Computed values

| Formula | Symmetry | Functional | Magnetic moment per formula unit [μB] |
|---|---|---|---|
| ScHf2TaC4 | No. 166 | r2SCAN | 0.00 |